We ran r2SCAN meta-GGA on Y4Sn2Sb in I-42d and found that its distance to the convex hull is 39 meV atom⁻¹, its cohesive energy Ec is 4.64 eV/atom, its D(EF) is 0.60 per eV per atom, its band value of the electronic specific heat coefficient is 10.01 mJ/(mol K²), its crystallographic density Dx is 5.96 g/cm3 and its formation energy with SOC is -0.989 eV/atom.